We ran r²SCAN on Dy2HfO5 in P-1 and found that its cell volume is 430.1 Å³, its number of atoms in the cell is 32 and its volume per atom is 13.44 Å³.
We ran r²SCAN on La2NiZn in Amm2 and found that its cell volume is 204.6 Å³ and its number of formula units Z is 2.
We ran MACE-MPA-0 (machine-learned potential) on TaGaO2 in R-3m and found that its cell volume (hexagonal axes) is 168.4 Å³ and its number of atoms in the cell is 12.
When BeSiSb2 in Amm2 is calculated with GGA-PBEsol, the cell volume (Z = 8) is 776.7 Å³ and the volume per atom is 24.27 Å³.
We ran SevenNet-l3i5+D3(BJ) (machine-learned potential) on M-yttrium tantalate and found that its cell volume is 297.3 Å³ and its number of atoms in the cell is 24.
When BiInHf2O8 in P2 is calculated with GGA-PBEsol, the cell volume is 151.3 Å³ and the number of formula units Z is 1.
When Hg3SSe2 in Cc is calculated with Stillinger-Weber (force field), the cell volume (Z = 4) is 650.2 Å³.
When Mg4IrMn in I422 is calculated with r²SCAN, the cell volume (12 atoms) is 229.8 Å³.
We ran HSE on Nb2AuAl3 in R-3m and found that its cell volume (hexagonal axes, Z = 3) is 286.8 Å³.
We ran DFT-LDA on ZrTaRu2 in P4/mmm and found that its cell volume (Z = 1) is 63.66 Å³.
When Hf2MoSi2 in P4/mbm is calculated with PET-MAD-S 1.6 (machine-learned potential), the cell volume is 165.1 Å³ and the number of formula units Z is 2.
We ran revPBE on MnP-type platinum silicide and found that its cell volume is 124.9 Å³ and its number of atoms in the cell is 8.
We ran r²SCAN on Zr4C3P in Pm-3m and found that its cell volume (Z = 1) is 116.0 Å³.
When LaAu2Si2 in I4/mmm is calculated with r²SCAN, the cell volume is 201.3 Å³ and the number of atoms in the cell is 10.
When half-Heusler ScAuPb is calculated with r2SCANh, the cell volume is 281.6 Å³, the number of formula units Z is 4 and the volume per atom is 23.47 Å³.
When VMoSiC3 in P3m1 is calculated with GGA-PBEsol, the cell volume (6 atoms) is 67.90 Å³ and the volume per atom is 11.32 Å³.